formula & symmetry & system & theory & result \\
\hline
Y2Ti2O5S2 & I4/mmm, No. 139 & 600 K & DFT-r2SCAN & median phonon group velocity (heat-carrying modes, κ_max direction) 3.0 km s⁻¹; median lifetime of heat-carrying phonons along the direction of highest thermal conductivity 2.5 ps \\
KZnP & P63/mmc & at 600 K & DFT-r2SCAN & median phonon group velocity (heat-carrying modes, κ_max direction) 2.1 km s⁻¹; median lifetime of heat-carrying phonons along the direction of highest thermal conductivity 3.7 ps \\
K2PbP4O12 & I-4, No. 82 & 300 K & DFT-r2SCAN & thermal-conductivity-weighted median phonon group velocity 2.1 km s⁻¹ \\
CaAl2S4 & Fddd & at 600 K & DFT-r2SCAN & median phonon group velocity (heat-carrying modes, κ_max direction) 2.4 km s⁻¹; median lifetime of heat-carrying phonons along the direction of highest thermal conductivity 2.8 ps \\
BaB12H12 & P31c, No. 159 & 600 K & DFT-r2SCAN & thermal-conductivity-weighted median phonon group velocity 2.2 km s⁻¹ \\
CrNbS5 & P2_1/m, No. 11 & 300 K & r2SCAN+rVV10 & median phonon group velocity (heat-carrying modes, κ_max direction) 2.3 km s⁻¹; median lifetime of heat-carrying phonons along the direction of highest thermal conductivity 12 ps \\
Y2Ti2O5Se2 & I4/mmm, No. 139 & 300 K & DFT-r2SCAN & median speed of heat-carrying phonons along the lowest-κ direction 2.6 km s⁻¹; median heat-carrier lifetime in the least thermally conductive direction 26 ps \\
CsVCl3 & P6_3/mmc, No. 194 & 300 K & r2SCAN+U+rVV10 & median speed of heat-carrying phonons along the lowest-κ direction 1.4 km s⁻¹; median heat-carrier lifetime in the least thermally conductive direction 6.9 ps \\
BeSeO3·H2O & P2_12_12_1, No. 19 & 300 K & DFT-r2SCAN & thermal-conductivity-weighted median phonon group velocity 2.5 km s⁻¹ \\
HfAl4C4 & P-3m1 & at 600 K & DFT-r2SCAN & median speed of heat-carrying phonons along the lowest-κ direction 3.8 km s⁻¹; median heat-carrier lifetime in the least thermally conductive direction 17 ps \\
YCuO3 & Pnma, No. 62 & 600 K & DFT-r2SCAN & median speed of heat-carrying phonons along the lowest-κ direction 2.2 km s⁻¹; median heat-carrier lifetime in the least thermally conductive direction 5.7 ps \\
CuOsCl6 & C2/m, No. 12 & 300 K & r2SCAN+rVV10 & median phonon group velocity (heat-carrying modes, κ_max direction) 3.1 km s⁻¹; median lifetime of heat-carrying phonons along the direction of highest thermal conductivity 7.7 ps \\
α-CoI2 & - & 300 K & r2SCAN+U+rVV10 & median speed of heat-carrying phonons along the lowest-κ direction 1.2 km s⁻¹; median heat-carrier lifetime in the least thermally conductive direction 29 ps \\